{"formula": "CdMg2O3", "sg": "#164", "case": "N substituting for O (NO), 2d position, fractional coordinates 1/3, 2/3, 0.81, growth conditions that best promote this defect", "xc": "r2SCAN with HSE06 band edges", "E_form at the VBM (q = 0) [eV]": 3.70, "E_form at the VBM (q = -1) [eV]": 5.67}
{"formula": "BiCaMg", "sg": "#139", "xc": "hybrid DFT (HSE06)", "computed Eg (with SOC) [eV]": 0.00}
{"formula": "ClI2N3Sr6", "sg": "#164", "xc": "r2SCAN+rVV10", "Vzz(I) [×10²¹ V/m²]": 18.9, "EFG asymmetry parameter η at the I site": 0.00, "magnitude of the I quadrupole coupling constant [MHz]": 315, "highest-frequency I NQR line [MHz]": 94.4, "Vzz(Cl) [×10²¹ V/m²]": 0.87, "EFG asymmetry parameter η at the Cl site": 0.00}
{"formula": "V2CoNi6", "sg": "Fmmm", "xc": "DFT (r2SCAN)", "mean V Bader volume [Å³]": 9.2, "mean Co Bader volume [Å³]": 11.1, "mean Ni Bader volume [Å³]": 11.5}